We ran r²SCAN on La$_{6}$Pd$_{13}$Zn$_{4}$ (space group Im$\bar{3}$m) and found that its mean Bader basin volume (La) is 21.2 Å³, its mean Bader basin volume (Pd) is 20.5 Å³ and its mean Bader basin volume (Zn) is 16.0 Å³.
When Ag$_{2}$PbNpCl$_{8}$ (space group P$\bar{1}$) is calculated with r2SCAN+U, the mean Bader basin volume (Ag) is 23.3 Å³, the mean Bader basin volume (Pb) is 25.2 Å³, the mean Bader basin volume (Np) is 18.5 Å³ and the mean Bader basin volume (Cl) is 32.1 Å³.
We ran r²SCAN on Ca$_{3}$Ni$_{2}$Ge$_{3}$ (space group Cmcm) and found that its mean Bader basin volume (Ca) is 14.0 Å³, its mean Bader basin volume (Ni) is 18.3 Å³ and its mean Bader basin volume (Ge) is 26.6 Å³.
When Pt6Si5 (space group P21/m) is calculated with r²SCAN, the mean Bader basin volume (Pt) is 19.9 Å³ and the mean Bader basin volume (Si) is 9.8 Å³.